Simulation summary

Formula & Symmetry & Functional & Theoretical VBM–CBM gap [eV] \\
\hline
Na2HgSiS2Se2 & Fmm2 & r2SCAN+SOC & 1.11 \\